When monoclinic lead technetium iodide (PbTcI6) (C2/m) is calculated with r2SCAN+rVV10, the size of the spin moment per technetium atom with spin-orbit interaction included is 2.25 μB.
We ran mBEEF on MoSi2-type Au2Al (biaxially strained by +1% in the (110) plane) and found that its atomic volume is 16 Å3/atom.
We ran r2SCAN meta-GGA on tetragonal scandium nickel silicide (ScNi2Si2) (I4/mmm) and found that its absolute value of eQV_zz/h at the nickel nucleus is 1.58 MHz, its Ni NQR frequency ν_NQR (highest line) is 0.791 MHz, its EFG Vzz (Si) is 0.98 ×10²¹ V/m² and its Si quadrupolar asymmetry parameter ηQ is 0.00.
We ran GGA-PBEsol on the (100) surface of RaZnPF (P4/nmm) (8.3 Å film) and found that its surface ionization energy is 3.7 eV.
When rhombohedral NbHfCN (R3m) is calculated with HSE06 hybrid DFT, the frequency of the lowest Γ-point optical mode (negative values denote imaginary frequencies) is 138.5 cm-1.
When trigonal tin mercury sulfide (SnHgS2) (P-3m1) is calculated with GGA-PBEsol, the G_VRH is 14.05 GPa, the modulus of elasticity (Hill average) is 35.27 GPa, the elastic constant C11 is 84.93 GPa, the elastic constant C12 is 23.65 GPa, the elastic constant C13 is 7.88 GPa and the elastic constant C33 is 20.95 GPa.
We ran r2SCAN meta-GGA on SnPb2Se3 (P-3m1) and found that its elastic constant C33 is 77.29 GPa, its elastic constant C44 is 45.53 GPa, its Hill-averaged Poisson ratio is 0.255, its speed of sound (longitudinal, polycrystalline) is 3.530 km/s, its transverse wave speed cT in a polycrystalline solid is 2.025 km/s and its θD from elastic constants is 218.6 K.
When monoclinic ordered BeSnAs1.5P0.5 (C2) is calculated with a model fitted to full electron-phonon transport (PBEsol, on bands fitted to HSE06's, with spin-orbit coupling) (remark: not converged), the p-type PF_max (averaged over directions, model fitted to full electron-phonon matrix elements) is 19 μW/(cm K²).
When cubic silver molybdenum oxide (Ag2MoO4) (Fd-3m) is calculated with r2SCAN meta-GGA, the K0 is 84 GPa.
When orthorhombic barium strontium oxide (BaSr2O3) (Immm) is calculated with r2SCAN meta-GGA, the wavenumber of the highest-lying longitudinal polar phonon is 455 cm-1.
We ran PET-OMat-S (machine-learned potential) on monoclinic ordered LaP0.25As0.25Sb0.5 (P2/m) (uniaxially strained by -1% along [001]) and found that its atomic volume is 32 Å3/atom.
When trigonal ordered In0.5Al0.5N (P3m1) is calculated with HSE06 hybrid DFT, the calculated energy gap is 2.1 eV. As measured, In0.5Al0.5N (alloy, wurtzite, P63mc) has an optical gap of 2.56 eV (film, sputtered on sapphire, degenerate n-type 10^20-10^21 cm-3, Burstein-Moss shifted).